cubic hafnium nitride (100) grown on cubic barium oxide (100)
functional: r²SCAN+rVV10
shortest interatomic distance across the interface: 1.96 angstrom
interfacial dipole: 1.76 eV